First-principles data

Within r2SCAN+SOC, electrons in PtGeS3 (space group C2/m, no. 12) is found to have a Seebeck coefficient S at T = 900 K and doping concentration 1e+18 cm⁻³ of -540 μV K⁻¹, a Seebeck coefficient S at T = 900 K and doping concentration 1e+19 cm⁻³ of -346 μV K⁻¹, a Seebeck coefficient S at T = 900 K and doping concentration 1e+20 cm⁻³ of -181 μV K⁻¹ and a Seebeck coefficient S at T = 900 K and doping concentration 1e+21 cm⁻³ of -116 μV K⁻¹. Within PBEsol+DMFT at 600 K with a fixed double counting, paramagnetic, Mn4Fe2Ga3 (space group P-3m1) is found to have a band gap of the paramagnetic state from DMFT of 0.0 eV, a highest DMFT-calculated instantaneous local moment along the quantization axis of 3.28 μ_B and a maximum single-axis long-lived local moment of the paramagnetic phase from DMFT of 3.00 μ_B. CsNa3Pa4O12 (space group Im-3) was studied in r2SCAN shifted to the HSE06 gap+SOC, where its photon energy at which the direct absorption coefficient reaches 10 μm⁻¹ equals 5.56 eV, its α_dir(589 nm) equals 0.00 per μm and its ideal solar conversion efficiency of a 0.5 micron thick PV cell without phonon-assisted absorption equals 0.0 %. Within r2SCAN+rVV10, ScAgTiS4 (space group Imma) is found to have a ΔE_f of -1.5 eV per atom. RhIr3 (space group I4/mmm, no. 139) was studied in DFT (r2SCAN), where its elastic tensor component C11 equals 586 GPa, its elastic tensor component C12 equals 239 GPa, its elastic tensor component C13 equals 243 GPa, its elastic tensor component C33 equals 584 GPa, its elastic tensor component C44 equals 262 GPa and its elastic tensor component C66 equals 261 GPa. Within DFT (r2SCAN), NaCaAlSi2O7 (space group P2_1, no. 4) is found to have an average atomic basin volume of sodium from Bader analysis of 8.9 Å³, an average atomic basin volume of calcium from Bader analysis of 11.9 Å³, an average atomic basin volume of aluminum from Bader analysis of 3.5 Å³, an average atomic basin volume of silicon from Bader analysis of 2.8 Å³ and an average atomic basin volume of oxygen from Bader analysis of 16.7 Å³. Within DFT (r2SCAN), YCuSnSe3 (space group P2_1/m, no. 11) is found to have a theoretical logarithmic volume derivative of the minimum direct bandgap of -0.47 eV and a hydrostatic bulk modulus of 37.5 GPa. Ba3YBi2O9 (space group P-3m1) was studied in DFT (r2SCAN), where its ħω_p (intraband, unscreened) equals 1.91 eV, its lowest unscreened intraband plasma energy over electric-field directions equals 0.83 eV, its lowest plasmon excitation energy equals 0.98 eV, its interband threshold energy E_ib equals 1.52 eV, its width of the transparent region above the plasmon frequency equals 0.54 eV and its solar absorptance of an opaque sample equals 81 %. SrAu2Ga5 (space group Immm) was studied in DFT (r2SCAN), where its EFG V_zz (Sr) equals 4.69 ×10²¹ V/m², its EFG asymmetry parameter η at the Sr site equals 0.15, its magnitude of e²qQ/h at the Sr site equals 34.6 MHz and its maximum strontium nuclear quadrupole resonance (NQR) frequency equals 5.75 MHz. T′-Nd2CuO4 (space group I4/mmm) (at 300 K) was studied in DFT (r2SCAN), where its median phonon mean free path for heat conduction equals 13 nm, its median group velocity of heat-carrying phonons equals 3.1 km/s and its median τ of heat-carrying phonons equals 5.4 ps. LaSi3 (space group P63/mmc) was studied in DFT (r2SCAN), where its EFG V_zz (La) equals 3.83 ×10²¹ V/m², its EFG asymmetry parameter η at the La site equals 0.00, its magnitude of e²qQ/h at the La site equals 19.1 MHz, its maximum lanthanum nuclear quadrupole resonance (NQR) frequency equals 4.09 MHz, its EFG V_zz (Si) equals 2.69 ×10²¹ V/m² and its EFG asymmetry parameter η at the Si site equals 0.30. The (101) face of Sr2SiO3Cl2 (space group I4/m, no. 87) (a half layer of Cl termination above Sr, OCl, Sr, Cl, O, a half layer of Cl and SrSi) was studied in DFT (r2SCAN), where its surface energy per unit area equals 0.6 J/m2.